HgCd2S3 (space group I-4m2) by r²SCAN+rVV10 → volume of the conventional unit cell 302.3 Å³, number of formula units Z 2
orthorhombic Sn2La3Si (space group No. 63) by DFT (r2SCAN) → unit cell volume 724.6 Å³, number of formula units Z 4
hexagonal Zr3TaC4 (space group No. 187) by DFT-LDA → cell volume 113.6 Å³, number of atoms in the cell 8
orthorhombic Al2ScYN4 (space group No. 65) by DFT (PBE) → unit cell volume (16 atoms) 178.9 Å³, volume per atom 11.18 Å³
Sr2MgWO6 (space group P21/c) by DFT (r2SCAN) → conventional cell volume (Z = 2) 247.4 Å³
CCl2OS (space group P21/c) by SevenNet-l3i5+D3(BJ) (machine-learned potential) (remark: doubtful: it relaxed to a cell whose proportions differ from the given one's by over 8%) → unit cell volume (Z = 4) 461.2 Å³
LiLa4CuO8 (space group Cmmm) by hybrid DFT (HSE06) → volume of the unit cell 362.3 Å³, number of atoms in the cell 28
KZn4TlSb4 (space group I4) by DFT (r2SCAN) → cell volume V (Z = 2) 528.2 Å³, volume per atom 26.41 Å³